formula	space group	system	method	result
Sr3TiFe2O9	P4/mmm	uniaxially strained by +1.6% along [110], zero transverse strain	r²SCAN	589 nm reflectivity 35.59 %; real refractive index (589 nm) 2.748; optical constant k at λ = 589 nm 1.737; real refractive index (193 nm) 1.332; optical constant k at λ = 193 nm 0.759
HgGeSe	P2_1/m	-	WC	589 nm reflectivity 67.18 %; optical constant k at λ = 589 nm 4.880; real refractive index (193 nm) 0.940; optical constant k at λ = 193 nm 1.610
ScGeIO6	P312	fixed ScPbIO6 cell	GGA-PBEsol	589 nm reflectivity 21.52 %; real refractive index (589 nm) 2.636; optical constant k at λ = 193 nm 1.351
BaYCrNiO5	P4mm	-	GGA-PBEsol	589 nm reflectivity 21.80 %; real refractive index (589 nm) 2.278; optical constant k at λ = 589 nm 0.952; real refractive index (193 nm) 2.003; optical constant k at λ = 193 nm 0.933